Simulation summary

Within r²SCAN+U, Sr2MnO4 in P21/c is found to have a unit cell volume of 414.7 Å³ and a number of atoms in the cell of 28.

TiSn2S2Se4 in C2/m was studied in DFT (LDA), where its unit cell volume (18 atoms) equals 401.3 Å³.